At the r2SCAN level, PdRhCo (space group No. 107) shows an average volume per atom of 13.5 Å³ per atom.
According to r2SCAN, delta-Y$_2$Si$_2$O$_7$ (space group No. 62) has a Si–O nearest-neighbor distance of 1.61 Å and an Y–O nearest-neighbor distance of 2.22 Å.
At the HSE06 level, paramontroseite VO$_2$ (space group No. 62) shows a largest sphere-integrated V moment magnitude of 0.83 Bohr magnetons.
According to r2SCAN, Ru$_4$V$_3$Ta (space group No. 166) has a Ta 5d partial density of states at the Fermi level per eV per Ta atom of 0.31, a V 3d partial density of states at the Fermi level per eV per V atom of 1.36 and a Ru 4d partial density of states at the Fermi level per eV per Ru atom of 0.43.
At the r2SCAN+rVV10 level, HfSi(110) [Pnma]/Ag$_2$ZnSnS$_4$(001) [I$\bar{4}$2m] shows a shortest interfacial contact distance of 2.15 Å and an interface dipole Δ of -0.58 eV.
According to r2SCAN, Pt$_3$Be on top of amorphous HfSiO$_4$ (remark: a learned potential made the glass; this method failed a lab check: effective work function on HfO₂) has a metal gate effective work function of 5.23 eV.
At the LDA level, B$_4$P$_2$AsSb (space group No. 38) (under 10 GPa) shows a computed bandgap of 0.45 eV.
According to HISS, Al$_3$InP$_4$ (space group No. 25) has an average volume per atom of 21.4 Å³ per atom.